| Compound | Symmetry | Case | Method | Result |
|---|---|---|---|---|
| CaLaAsTe | R3m | - | r2SCAN+rVV10 and r2SCAN | elastic constant (C11) 97.7 GPa; elastic constant (C12) 28.5 GPa; elastic constant (C13) 35.1 GPa; elastic constant (C33) 82.4 GPa; elastic constant (C44) 39.6 GPa; elastic constant (C14) 11.4 GPa |
| La2Rh3Bi2 | I213 | - | r2SCAN | nearest neighbours (Rh–Bi) 2.69 Å; nearest neighbours (La–Rh) 2.82 Å |
| copper thiophosphate | Pmn21 | -1% biaxial strain parallel to (010) | PBEsol | lowest optical phonon at the zone centre (negative if imaginary) 65.97 cm⁻¹ |
| MgHfPdAu | F-43m | - | r2SCAN | states at the Fermi level 0.50 per eV per atom |
| La7GaCl12 | R-3 | - | r2SCAN+rVV10 | formation energy -2.33 eV per atom |
| Pd2Ni | Pnma | FM state | r2SCAN | formation energy 0.01 eV per atom |
| LaAuZnGa2 | I-4m2 | - | r2SCAN | plasma frequency 5.54 eV; rms Fermi velocity 8.33 ×10⁵ m/s; resistivity times mean free path 13.9 ×10⁻¹⁶ Ω m²; lowest plasma frequency 5.25 eV; highest plasma frequency 6.07 eV; resistivity times mean free path along best axis 11.5 ×10⁻¹⁶ Ω m² |
| Fe3Ir | R-3m | - | r2SCAN | mean Bader charge (Fe) 0.34 e; mean Bader charge (Ir) -1.01 e |